Computed values

When InGaAlBP4 (I-4, tetragonal) is calculated with DFT (LDA) (remark: doubtful: it includes the strain energy of another functional's geometry), the mixing energy relative to Ga2AlBP4 and In2AlBP4 in the I-42m structure is 4.243 meV per atom.